Simulation summary

- 4H-SiC (space group P63mc), F on C's site next to Si on C's site: HSE06 (3+/+) charge transition level above the VBM 0.52 eV, (3+/+) charge transition level below the CBM 2.62 eV, (+/0) charge transition level above the VBM 2.77 eV, (+/0) charge transition level below the CBM 0.37 eV, (0/-) charge transition level above the VBM 3.02 eV, (0/-) charge transition level below the CBM 0.12 eV
- rock-salt PbTe (space group Fm-3m), F on Te's site: DD-RSH-CAM (+/0) charge transition level above the VBM 0.93 eV, (+/0) charge transition level below the CBM 0.00 eV
- 2H-WSe2 (space group P63/mmc), Rh on W's site: HSE06 (+/0) charge transition level above the VBM 0.55 eV, (+/0) charge transition level below the CBM 0.97 eV, (0/-) charge transition level above the VBM 0.81 eV, (0/-) charge transition level below the CBM 0.71 eV
- BaMg3(CO3)4 (space group R32), F on O's site, site 9e at 0.87 0 0.5: HSE06 (+/0) charge transition level above the VBM 3.76 eV, (+/0) charge transition level below the CBM 3.05 eV, (0/-) charge transition level above the VBM 4.13 eV, (0/-) charge transition level below the CBM 2.68 eV
- ZB gallium(III) arsenide, As vacancy: DD-RSH-CAM (+/0) charge transition level above the VBM 0.92 eV, (+/0) charge transition level below the CBM 0.61 eV, (0/-) charge transition level above the VBM 1.14 eV, (0/-) charge transition level below the CBM 0.39 eV, (-/3-) charge transition level above the VBM 1.32 eV, (-/3-) charge transition level below the CBM 0.21 eV
- ordered Mg0.25Cd0.75O (space group Pmmm, orthorhombic), substitutional vanadium on the Mg site: HSE06 (3+/2+) charge transition level above the VBM 0.25 eV, (3+/2+) charge transition level below the CBM 1.03 eV
- chalcopyrite BeSiAs2 (space group I-42d), As vacancy: r²SCAN with HSE06 band edges (+/0) charge transition level above the VBM 0.64 eV, (+/0) charge transition level below the CBM 1.02 eV, (0/-) charge transition level above the VBM 1.30 eV, (0/-) charge transition level below the CBM 0.36 eV
- baddeleyite (zirconium oxide), interstitial O: r²SCAN with HSE06 band edges (2+/+) charge transition level above the VBM 0.83 eV, (+/0) charge transition level above the VBM 0.99 eV, (+/0) charge transition level below the CBM 4.22 eV, (0/2-) charge transition level above the VBM 2.34 eV, (0/2-) charge transition level below the CBM 2.87 eV